DFT results

[r2SCAN+rVV10 and r2SCAN] Se2 Te1 Zn3 (Cc, No. 9): max. longitudinal piezo coefficient e = 0.01 C/m², maximum longitudinal piezoelectric strain constant = 0.1 pC/N, largest piezoelectric shear constant d = 0.2 pC/N, absolute value of the hydrostatic piezoelectric modulus dh = 0.1 pC/N, maximum longitudinal piezoelectric voltage coefficient g33* = 0.9 mV m/N, square of the maximum thickness-mode electromechanical coupling factor = 0.0 %
[r2SCAN+rVV10 and r2SCAN] Ag1 Al3 As2 Te2 (P-4m2, No. 115): max. longitudinal piezo coefficient e = 0.03 C/m², maximum longitudinal piezoelectric strain constant = 0.4 pC/N, largest piezoelectric shear constant d = 1.3 pC/N, absolute value of the hydrostatic piezoelectric modulus dh = 0.0 pC/N, maximum longitudinal piezoelectric voltage coefficient g33* = 4.4 mV m/N, square of the maximum thickness-mode electromechanical coupling factor = 0.0 %
[r2SCAN and PBEsol+U] La4 O1 Se6 V1 (P6₃mc, No. 186): max. longitudinal piezo coefficient e = 0.26 C/m², maximum longitudinal piezoelectric strain constant = 2.8 pC/N, largest piezoelectric shear constant d = 6.1 pC/N, absolute value of the hydrostatic piezoelectric modulus dh = 1.6 pC/N, maximum longitudinal piezoelectric voltage coefficient g33* = 14.8 mV m/N, square of the maximum thickness-mode electromechanical coupling factor = 0.3 %
[r²SCAN] H7 Mg2 Sm1 (P4₁2₁2, No. 92): max. longitudinal piezo coefficient e = 0.00 C/m², maximum longitudinal piezoelectric strain constant = 0.0 pC/N, largest piezoelectric shear constant d = 0.6 pC/N, absolute value of the hydrostatic piezoelectric modulus dh = 0.0 pC/N, maximum longitudinal piezoelectric voltage coefficient g33* = 0.0 mV m/N, square of the maximum thickness-mode electromechanical coupling factor = 0.0 %
[r²SCAN] ordered Sn₀.₅Ge₀.₅O₂ (I4₁md, No. 109): max. longitudinal piezo coefficient e = 0.12 C/m², maximum longitudinal piezoelectric strain constant = 0.5 pC/N, largest piezoelectric shear constant d = 1.1 pC/N, absolute value of the hydrostatic piezoelectric modulus dh = 0.3 pC/N, maximum longitudinal piezoelectric voltage coefficient g33* = 5.0 mV m/N, square of the maximum thickness-mode electromechanical coupling factor = 0.0 %
[r²SCAN] B6 Ga4 O15 (R3, No. 146): max. longitudinal piezo coefficient e = 0.20 C/m², maximum longitudinal piezoelectric strain constant = 2.3 pC/N, largest piezoelectric shear constant d = 4.5 pC/N, absolute value of the hydrostatic piezoelectric modulus dh = 0.5 pC/N, maximum longitudinal piezoelectric voltage coefficient g33* = 41.9 mV m/N, square of the maximum thickness-mode electromechanical coupling factor = 0.5 %
[r²SCAN] Ga4As3P (P-43m): max. longitudinal piezo coefficient e = 0.25 C/m², maximum longitudinal piezoelectric strain constant = 2.0 pC/N, largest piezoelectric shear constant d = 3.5 pC/N, absolute value of the hydrostatic piezoelectric modulus dh = 0.0 pC/N, maximum longitudinal piezoelectric voltage coefficient g33* = 17.4 mV m/N, square of the maximum thickness-mode electromechanical coupling factor = 0.3 %
[r²SCAN] B1 Ga7 N8 (Cm, No. 8): max. longitudinal piezo coefficient e = 0.63 C/m², maximum longitudinal piezoelectric strain constant = 1.9 pC/N, largest piezoelectric shear constant d = 3.2 pC/N, absolute value of the hydrostatic piezoelectric modulus dh = 0.1 pC/N, maximum longitudinal piezoelectric voltage coefficient g33* = 19.4 mV m/N, square of the maximum thickness-mode electromechanical coupling factor = 0.9 %
[r²SCAN] Ba2 Cu2 O5 (Pna2₁, No. 33): max. longitudinal piezo coefficient e = 0.26 C/m², maximum longitudinal piezoelectric strain constant = 1.5 pC/N, largest piezoelectric shear constant d = 4.1 pC/N, absolute value of the hydrostatic piezoelectric modulus dh = 4.3 pC/N, maximum longitudinal piezoelectric voltage coefficient g33* = 17.4 mV m/N, square of the maximum thickness-mode electromechanical coupling factor = 0.6 %